r2SCAN+U predicts that Ca2CrF6 in P21/c has a formation energy per atom of -3.64 eV atom⁻¹. PET-OMat-S (machine-learned potential) predicts that W2ZnSi3 in P4mm has a formation energy per atom of -0.08 eV atom⁻¹.